DFT results

Task: estimate the r2SCAN meta-GGA result for Ba3Sr3Ca8 (space group C2/m).
Answer: dNN(Ca–Ca) 3.81 Å, shortest Sr–Ca bond length 4.03 Å and shortest Ba–Ca bond length 4.10 Å

Task: estimate the r2SCAN meta-GGA result for CsBaRhO3 (space group C2/m).
Answer: shortest Rh–O bond length 1.88 Å, shortest Ba–O bond length 2.60 Å and shortest Cs–O bond length 3.10 Å

Q: What does r2SCAN+U give for tavorite lithium vanadium fluorophosphate?
A: The shortest P–O bond length is 1.53 Å, the shortest Li–F bond length is 1.88 Å and the shortest V–O bond length is 1.94 Å.

Task: estimate the r2SCAN meta-GGA result for K2ZrOsO6 (space group Fm-3m).
Answer: shortest Os–O bond length 1.91 Å, shortest Zr–O bond length 2.09 Å and shortest K–O bond length 2.83 Å

Task: estimate the r2SCAN meta-GGA result for Sr3MgSi2O8 (tristrontium magnesium disilicate) (space group C2/c).
Answer: shortest Si–O bond length 1.60 Å, shortest Mg–O bond length 2.06 Å and shortest Sr–O bond length 2.37 Å

Task: estimate the r2SCAN+rVV10 result for RbAc5Te8 (space group I-4).
Answer: shortest Ac–Te bond length 3.33 Å and shortest Rb–Te bond length 3.49 Å

Task: estimate the r2SCAN meta-GGA result for BaCa2Bi2O7 (space group I4/mmm).
Answer: shortest Bi–O bond length 2.14 Å, shortest Ca–O bond length 2.28 Å and shortest Ba–O bond length 3.14 Å

Q: What does r2SCAN meta-GGA give for La2IrSi (space group Amm2)?
A: The shortest Ir–Si bond length is 2.49 Å, the shortest La–Si bond length is 3.06 Å and the shortest La–Ir bond length is 3.08 Å.

Task: estimate the r2SCAN meta-GGA result for RaGaAtO6 (space group P312).
Answer: shortest At–O bond length 2.00 Å, shortest Ga–O bond length 2.00 Å and shortest Ra–O bond length 2.78 Å

Q: What does r2SCAN meta-GGA give for Ti4ZnInO2 (space group P-6m2)?
A: The shortest Ti–O bond length is 2.09 Å, the shortest Ti–Zn bond length is 2.76 Å and the shortest Ti–In bond length is 2.94 Å.

Q: What does r2SCAN meta-GGA give for TiGa3 (space group Pm-3m)?
A: The shortest Ti–Ga bond length is 2.79 Å.

Q: What does r2SCAN meta-GGA give for pyrite FeS2 (space group Pa-3)?
A: The dNN(S–S) is 2.15 Å and the shortest Fe–S bond length is 2.26 Å.

Task: estimate the r2SCAN meta-GGA result for Na3MnRh2S6 (space group C2/m).
Answer: shortest Rh–S bond length 2.40 Å, shortest Mn–S bond length 2.42 Å and shortest Na–S bond length 2.75 Å

Task: estimate the r2SCAN meta-GGA result for NaCdAs (space group Pnma).
Answer: shortest Cd–As bond length 2.73 Å and shortest Na–As bond length 3.01 Å

Task: estimate the r2SCAN meta-GGA result for In5Ga2Sn4 (space group P2/m).
Answer: dNN(Ga–Ga) 2.83 Å, shortest Ga–Sn bond length 3.05 Å and dNN(In–In) 3.16 Å

Q: What does r2SCAN+rVV10 give for La4P2SeBr (space group P2/m)?
A: The shortest La–P bond length is 2.89 Å, the shortest La–Se bond length is 3.13 Å and the shortest La–Br bond length is 3.19 Å.